First-principles data

When ordered Hf$_{0.5}$Ti$_{0.5}$O$_2$ (I$\bar{4}$m2, No. 119) is calculated with SevenNet-0+D3(BJ) (machine-learned potential), the conventional cell volume is 153.7 Å³ and the number of atoms in the cell is 12.
When alpha-PbO2-type TiO$_2$ is calculated with DFT-PBEsol, the conventional cell volume is 122.0 Å³, the number of atoms in the cell is 12 and the volume per atom is 10.17 Å³.